DFT-r2SCAN gives RhPdPt2 (R-3m) a volume of the conventional unit cell (hexagonal axes, Z = 3) of 178.9 Å³. DFT-r2SCAN gives NaSr2AcSe4 (P2/m) a volume of the conventional unit cell of 245.8 Å³, a number of atoms in the cell of 8 and a volume per atom of 30.73 Å³.